Computed values

Q: What does HSE06 with spin–orbit coupling give for the InAs/Hg₀.₁₂₅Cd₀.₃₁₂₅Mg₀.₅₆₂₅Se heterojunction on a (110) InAs substrate?
A: The valence-band edge of InAs above that of Hg₀.₁₂₅Cd₀.₃₁₂₅Mg₀.₅₆₂₅Se is 1.209 eV, the calculated energy gap of InAs is 0.300 eV and the calculated energy gap of Hg₀.₁₂₅Cd₀.₃₁₂₅Mg₀.₅₆₂₅Se is 2.072 eV.

Q: What does HSE06 with spin–orbit coupling give for the AlGaN (Al content 56.25%)/AlGaN (Al content 75%) heterojunction on a (0001) AlN substrate (remark: this method failed a lab check: barrier for holes)?
A: The valence-band edge of Al₀.₅₆₂₅Ga₀.₄₃₇₅N above that of Al₀.₇₅Ga₀.₂₅N is 0.228 eV.

Task: estimate the a dielectric-dependent hybrid with spin–orbit coupling result for the β-(Al₀.₁₂₅Ga₀.₈₇₅)₂O₃/β-Ga₂O₃ heterojunction on a (001) β-In₀.₂₅Ga₁.₇₅O₃ substrate (remark: this method failed a lab check: barrier for holes).
Answer: valence-band edge of β-(Al0.125Ga0.875)2O3 above that of β-Ga2O3 0.013 eV

Task: estimate the a dielectric-dependent hybrid with spin–orbit coupling result for the NaNbO₃/AgTaO₃ heterojunction on a (001) LaAl₀.₅Sc₀.₅O₃ substrate.
Answer: valence-band edge of NaNbO₃ above that of AgTaO₃ -0.647 eV, calculated energy gap of NaNbO₃ 3.411 eV and calculated energy gap of AgTaO₃ 3.316 eV

Q: What does a dielectric-dependent hybrid with spin–orbit coupling give for SrTiO3/LaAl0.25Sc0.75O3 on K0.5Ag0.5NbO3(001)?
A: The valence-band edge of SrTiO₃ above that of LaAl₀.₂₅Sc₀.₇₅O₃ is 0.227 eV, the calculated energy gap of SrTiO₃ is 3.401 eV and the calculated energy gap of LaAl₀.₂₅Sc₀.₇₅O₃ is 6.298 eV.

Task: estimate the a dielectric-dependent hybrid with spin–orbit coupling result for the KTaO₃/LaAl₀.₅Y₀.₅O₃ heterojunction on a (001) SrSnO₃ substrate.
Answer: valence-band edge of KTaO₃ above that of LaAl₀.₅Y₀.₅O₃ 0.069 eV, calculated energy gap of KTaO₃ 3.658 eV and calculated energy gap of LaAl₀.₅Y₀.₅O₃ 6.692 eV

Task: estimate the HSE06 with spin–orbit coupling result for GaAs/Zn0.8125Mg0.1875S0.4375Se0.5625 on GaAs(110).
Answer: valence-band edge of GaAs above that of Zn₀.₈₁₂₅Mg₀.₁₈₇₅S₀.₄₃₇₅Se₀.₅₆₂₅ 1.329 eV, calculated energy gap of GaAs 1.304 eV and calculated energy gap of Zn₀.₈₁₂₅Mg₀.₁₈₇₅S₀.₄₃₇₅Se₀.₅₆₂₅ 2.699 eV

Q: What does a dielectric-dependent hybrid with spin–orbit coupling give for the BaZrO₃/SrZr₀.₅Ti₀.₅O₃ heterojunction on a (001) PbHfO₃ substrate?
A: The valence-band edge of BaZrO₃ above that of SrZr₀.₅Ti₀.₅O₃ is -0.267 eV, the calculated energy gap of BaZrO₃ is 5.282 eV and the calculated energy gap of SrZr₀.₅Ti₀.₅O₃ is 4.385 eV.

Task: estimate the HSE06 with spin–orbit coupling result for the AlGaN (Al content 18.75%)/InGaN (In content 12.5%) heterojunction on a (0001) Al₀.₁₈₇₅Ga₀.₈₁₂₅N substrate (remark: this method failed a lab check: barrier for holes).
Answer: valence-band edge of Al₀.₁₈₇₅Ga₀.₈₁₂₅N above that of In₀.₁₂₅Ga₀.₈₇₅N -0.301 eV

Q: What does HSE06 with spin–orbit coupling give for the ZnSTe (Te content 81.25%)/AlAsSb (Sb content 43.75%) heterojunction on a (110) InP substrate?
A: The valence-band edge of ZnS₀.₁₈₇₅Te₀.₈₁₂₅ above that of AlAs₀.₅₆₂₅Sb₀.₄₃₇₅ is -0.171 eV, the calculated energy gap of ZnS₀.₁₈₇₅Te₀.₈₁₂₅ is 1.881 eV and the calculated energy gap of AlAs₀.₅₆₂₅Sb₀.₄₃₇₅ is 1.565 eV.

Q: What does HSE06 with spin–orbit coupling give for the InP/Al₀.₉₃₇₅Ga₀.₀₆₂₅P₀.₅Sb₀.₅ heterojunction on a (001) InP substrate?
A: The valence-band edge of InP above that of Al₀.₉₃₇₅Ga₀.₀₆₂₅P₀.₅Sb₀.₅ is -0.356 eV, the calculated energy gap of InP is 1.384 eV and the calculated energy gap of Al₀.₉₃₇₅Ga₀.₀₆₂₅P₀.₅Sb₀.₅ is 1.392 eV.

Q: What does a dielectric-dependent hybrid with spin–orbit coupling give for the LaGaO₃/BiAlO₃ heterojunction on a (001) BiAlO₃ substrate?
A: The valence-band edge of LaGaO₃ above that of BiAlO₃ is -1.071 eV, the calculated energy gap of LaGaO₃ is 5.243 eV and the calculated energy gap of BiAlO₃ is 2.973 eV.